Computed values

| Compound | Functional | Modulus of rigidity (G) [GPa] | Modulus of elasticity in tension [GPa] | Poisson's ratio ν | Density [g/cc] | Bulk modulus [GPa] | Universal anisotropy index A^U | measured |
|---|---|---|---|---|---|---|---|---|
| galena (PbS) | r²SCAN+rVV10 | 33.1 | 84.2 | 0.27 | 7.58 | 60.8 | 1.9 | shear modulus 33 GPa (cubic, polycrystal, 293 K, isotropic average from single-crystal data), Young's modulus 70.2 GPa (300 K, ultrasonic pulse-echo), Poisson's ratio 0.27 (cubic, polycrystal, 293 K), density 7.5 g/cm³ (300 K), bulk modulus 62 GPa (cubic, 293 K, polycrystal average from single-crystal data) |